Simulation summary

Q: What does r2SCAN give for a Mn-for-Ni substitution (Mn(Ni)) (next to 2 Ag, 4 Cu, 4 Ni and 2 Sn) in Sn3Cu4AgNi8 (No. 47) (1 of 16 replaced)?
A: The near-Fermi-level density of states (DOS, window half-width ≈ 0.4 eV) is 0.474 states/eV per atom, the spin polarization near EF is -6.51 %, the total spin magnetic moment of the cell is 3.898 Bohr magnetons and the largest on-site spin moment is 3.928 Bohr magnetons.

Q: What does r2SCAN give for CoPt5 (P4/mmm)?
A: The ε1 at 633 nm is -20 and the imaginary part of the relative permittivity at 633 nm is 25.

Q: What does r²SCAN+rVV10 give for Rb2SeCl4 (No. 139)?
A: The Rb 4p electron count per atom (filled states) is 6.0, the barycentre of the filled part of the Rb 4p band referenced to the valence band edge Ev is -9.63 eV, the Se 4p electron count per atom (filled states) is 3.7, the Cl 3p electron count per atom (filled states) is 5.5 and the barycentre of the filled part of the Cl 3p band referenced to the valence band edge Ev is -2.42 eV.

Q: What does r²SCAN+U give for CoLaF7 (No. 14)?
A: The largest spin magnetic moment in an atom-centered sphere is 0.89 Bohr magnetons and the energy of the most stable non-altermagnetic spin configuration with respect to the most stable altermagnetic one is -0.3 meV per magnetic atom.

Q: What does r²SCAN + spin-orbit coupling give for TiTa2Mn3 (P4/mmm)?
A: The Ti orbital moment for magnetization along the c axis is -0.007 Bohr magnetons, the Ta orbital moment for magnetization along the c axis is -0.015 Bohr magnetons and the tantalum orbital moment m_orb for S ∥ a is -0.014 Bohr magnetons.

Task: estimate the r²SCAN+U result for Mg6CuCaO8 (No. 123).
Answer: mean Bader effective charge QB of Ca 1.48 e, mean Bader effective charge QB of Cu 1.10 e, mean Bader effective charge QB of Mg 1.75 e and mean Bader effective charge QB of O -1.63 e

Task: estimate the r²SCAN+rVV10 result for P3N3Cl3F3 (No. 36).
Answer: specific heat at constant volume at 298 K 0.686 J/(g K)

Q: What does r2SCAN give for AlSc3O6 (No. 36) (600 K)?
A: The lattice thermal conductivity along the a axis within a single 100 nm grain is 2.7 W/(m K), the phonon thermal conductivity in the b direction inside one 100 nm grain is 2.1 W/(m K) and the lattice thermal conductivity along the c axis within a single 100 nm grain is 3.2 W/(m K).